Calculated properties

Crystal	Symmetry	Method	Electron effective mass m* [m_e]
RbSeS₄	P1̄, #2	r2SCAN+rVV10	1.20
beta-Ti₄Bi₂O₁₁	-	DFT (r2SCAN)	1.50